Simulation summary

| Compound | Theory | Change in E_vac after adding the 2D layer [eV] |
|---|---|---|
| Zn(10-10)–1L-GeS interface | r²SCAN+rVV10 | -0.109 |